Q: What does HSE06 + spin-orbit coupling give for BiIn₂S₄ (Imma)?
A: The undoped conductivity over relaxation time (a, 300 K) is 150 ×10¹⁸ per Ω m s, the undoped conductivity over relaxation time (a, 600 K) is 150 ×10¹⁸ per Ω m s, the undoped conductivity over relaxation time (a, 900 K) is 150 ×10¹⁸ per Ω m s, the undoped conductivity over relaxation time (b, 300 K) is 270 ×10¹⁸ per Ω m s, the undoped conductivity over relaxation time (b, 600 K) is 270 ×10¹⁸ per Ω m s and the undoped conductivity over relaxation time (b, 900 K) is 260 ×10¹⁸ per Ω m s.

Q: What does r2SCAN give for Y5MgIn4 (P4/mmm)?
A: The states at the Fermi level is 0.53 per eV per atom.

Task: estimate the r2SCAN+U result for cobalt metastannate (R3c).
Answer: Neel temperature 45 K, mean field temperature 62 K, Curie Weiss temperature -67 K, magnon bandwidth 11 meV and fastest magnon speed 3.8 km/s

Q: What does HSE06 give for Clᵢ in LiNbO3-type lithium metatantalate?
A: The transition level above valence band (+1/-1) is 2.62 eV and the transition level below conduction band (+1/-1) is 2.78 eV.

Task: estimate the MACE-MPA-0 (machine-learned potential) result for AlB₆N₄P₃ (R3m) (+3% isotropic strain within the (0001) plane).
Answer: lowest optical phonon at the zone centre (negative if imaginary) 80.42 cm⁻¹

Task: estimate the r2SCAN result for BaSbO(BO₃) (Pnma).
Answer: vibrational free energy (50 K) 77 meV/atom, vibrational free energy (100 K) 74 meV/atom, vibrational free energy (200 K) 62 meV/atom, vibrational free energy (298 K) 41 meV/atom, vibrational free energy (600 K) -55 meV/atom and vibrational free energy (1000 K) -235 meV/atom

Q: What does r2SCAN with hybrid band edges give for a-Zr₀.₈La₀.₂O₁.₁₆N₀.₅ on 4H-SiC (remark: a learned potential made the glass; this method failed a lab check: barrier for electrons)?
A: The electron barrier is -0.371 eV.

Q: What does r2SCAN+rVV10 give for P-3m1 MgBe2N2(10-11) on I-42d CuBSe2(110), fit 2?
A: The work of separation is 0.320 J/m², the shortest distance across is 2.67 Å and the interface dipole is 0.0298 eV.